compound & case & method & remark & result \\
\hline
a-GeO2 & Li interstitial defect & DFT-HSE06 & this method failed its lab check; a learned potential made the glass & CTL standard deviation across sites, (+1/0), relative to E_VBM 0.29 eV \\
a-Nb2O5 & C atom occupying an O site & DFT-HSE06 & this method failed its lab check; a learned potential made the glass; the carrier often lies away from the defect & CTL standard deviation across sites, (0/-1), relative to E_VBM 0.08 eV; CTL standard deviation across sites, (-1/-2), relative to E_VBM 0.34 eV \\